At the r²SCAN+rVV10 level, SbAsTeSe2 [R3m, no. 160] shows a cell volume (hexagonal axes) of 402.3 Å³ and a number of formula units Z of 3.
According to r²SCAN+rVV10, TaSe3 [P21/m] has a cell volume V of 349.6 Å³ and a number of atoms in the cell of 16.
At the DFT-r2SCAN level, almandine (Fe3Al2Si3O12) shows a unit cell volume (Z = 8) of 1526 Å³.
According to r²SCAN+rVV10, GeBN2Cl [P2_1, no. 4] has a volume of the unit cell of 342.6 Å³ and a number of formula units Z of 4.
At the r²SCAN+rVV10 level, CoTa2Se6 [P-1, no. 2] shows a unit cell volume of 197.6 Å³ and a number of formula units Z of 1.
At the HSEsol level, ordered Si0.5Sn0.5 [C2/c, no. 15] shows a unit cell volume (16 atoms) of 417.2 Å³ and a volume per atom of 26.08 Å³.
According to DFT (LDA), Li2NbSbO6 [R3, no. 146] has a unit cell volume (hexagonal axes) of 322.2 Å³, a number of formula units Z of 3 and a volume per atom of 10.74 Å³.
According to DFT-PBEsol, L1₁-ordered PtCu has a cell volume V (hexagonal axes, 6 atoms) of 80.76 Å³.
According to PET-OMat-S (machine-learned potential), InGaCdO4 [R3m, no. 160] has a cell volume (hexagonal axes, 21 atoms) of 279.6 Å³.
At the DFT-r2SCAN level, NbRuIn2Sn3 [Fmm2, no. 42] shows a cell volume V (Z = 40) of 6227 Å³.
According to MACE-MPA-0 (machine-learned potential), MgCdHg2S4 [Pm, no. 6] has a unit cell volume (8 atoms) of 207.2 Å³.
According to DFT-r2SCAN, Sc6RhIr5 [Cmmm, no. 65] has a cell volume (24 atoms) of 397.4 Å³.
According to r²SCAN+rVV10, Ni4In2SnBi5 [P-42m, no. 111] has a unit cell volume (12 atoms) of 266.4 Å³ and a volume per atom of 22.20 Å³.
At the DFT-r2SCAN level, KI3 [Pnma, no. 62] shows a unit cell volume of 691.0 Å³ and a number of atoms in the cell of 16.
According to DFT-r2SCAN, AgSbI2F6 [P2/m, no. 10] has a volume of the conventional unit cell of 228.9 Å³ and a number of atoms in the cell of 10.
At the DFT-r2SCAN level, ZnAl2Se4 [I-4, no. 82] shows a cell volume V (14 atoms) of 338.7 Å³.